BiAmV2O8 in #119 | DFT-HSE06 | theoretical direct gap Eg^dir: 3.36 eV
Eu2PtH4 in #139 | DFT-HSE06 | theoretical direct gap Eg^dir: 0.71 eV
NaCaMnH6 in F-43m | DFT-HSE06 | theoretical direct gap Eg^dir: 2.68 eV
Mg5SnO4(BO3)2 in #10 | DFT-HSE06 | theoretical direct gap Eg^dir: 3.28 eV